| Crystal | Symmetry | Functional | Stiffness coefficient c11 [GPa] | Stiffness coefficient c12 [GPa] | Stiffness coefficient c13 [GPa] | Stiffness coefficient c33 [GPa] | Stiffness coefficient c44 [GPa] | Stiffness coefficient c14 [GPa] |
|---|---|---|---|---|---|---|---|---|
| Al₂B₂CaO₇ | #155 | r²SCAN | 202 | 66.5 | 54.9 | 160 | 14.4 | 10.3 |